rhombohedral Sn2GeSi (space group R3m) | PET-OMAD-S (machine-learned potential) | volume of the unit cell (hexagonal axes) 665.6 Å³ | number of formula units Z 6 | volume per atom 27.73 Å³